Calculated properties

r2SCAN gives Ta5Cr2 (No. 166) a unit cell volume (hexagonal axes) of 339.5 Å³, a number of formula units Z of 3 and a volume per atom of 16.17 Å³.

PBE gives Zr3Si2GeN8 (No. 5) a unit cell volume (28 atoms) of 346.6 Å³.

MACE-MPA-0 (machine-learned potential) predicts that Ti4PdAg3 (P4/mmm) has a unit cell volume (Z = 1) of 134.3 Å³.

r2SCAN predicts that YNiGe (No. 44) has a unit cell volume of 636.5 Å³ and a number of formula units Z of 12.

r2SCAN+D4 predicts that LaTeI (No. 62) has a unit cell volume (12 atoms) of 424.9 Å³.

r2SCAN predicts that LaMnGa4 (No. 63) has a unit cell volume (24 atoms) of 465.4 Å³ and a volume per atom of 19.39 Å³.

r2SCAN+rVV10 gives Ga2SnO3 (No. 4) a unit cell volume (Z = 12) of 961.2 Å³.

r2SCAN+rVV10 predicts that HfW4Se10 (No. 164) has a unit cell volume (15 atoms) of 323.1 Å³.

r2SCAN+rVV10 gives NaGa4PbSb3 (P-43m) a unit cell volume of 249.8 Å³ and a number of formula units Z of 1.

PBEsol gives CoPtNi6 (Pmm2) a unit cell volume (8 atoms) of 88.65 Å³.

PBEsol predicts that Pt3In4 (No. 166) has a unit cell volume (hexagonal axes) of 403.1 Å³ and a number of formula units Z of 3.

PBEsol gives Ca2MgRh3 (No. 194) a unit cell volume of 217.8 Å³ and a number of atoms in the cell of 12.